Crystal; Symmetry; Case; Functional; Result
Cs3ThBr7; Cm, monoclinic; -; r²SCAN+rVV10; "thorium electric field gradient (Vzz) -6.03 ×10²¹ V/m²; Th quadrupolar asymmetry parameter ηQ 0.58; Th quadrupolar coupling magnitude 453 MHz; highest NQR transition frequency for Th 129 MHz"
SrAlSn2; P21/m, monoclinic; -; r2SCAN meta-GGA; "nearest-neighbour bond length d(Al–Sn) 2.71 angstrom; nearest-neighbour bond length d(Sr–Sn) 3.33 angstrom"
Sc3Ir4Al; Pmmm; -; r2SCAN meta-GGA; "Im ε_inter at ħω = 0.5 eV 77; Im ε_inter at ħω = 0.75 eV 84; Im ε_inter at ħω = 1 eV 58; Im ε_inter at ħω = 1.25 eV 41; Im ε_inter at ħω = 1.5 eV 26; Im ε_inter at ħω = 2 eV 15"
CoBO3; R-3c, rhombohedral; Be-on-B substitution (BeB); r²SCAN with HSE06 band edges; "unpaired-spin count for q = +1 2; unpaired-spin count for q = 0 1; unpaired-spin count for q = -1 0.00"